First-principles data

Task: estimate the r2SCAN result for Ba1 Rh2 Si9 (C2/c).
Answer: max. principal κ_L (300 K, BTE, r2SCAN) 7.22 W/m·K and relative increase in r²SCAN κ_lat at T = 300 K on removing phonon-isotope scattering 0.83 %

Q: What does r2SCAN give for As4 Ru1 (C2221)?
A: The max. principal κ_L (300 K, BTE, r2SCAN) is 13.74 W/m·K.